Calculations on B19 MoRh (Pmma) with r2SCAN yield a unit-cell volume of 58.12 Å³ and a number of atoms in the cell of 4.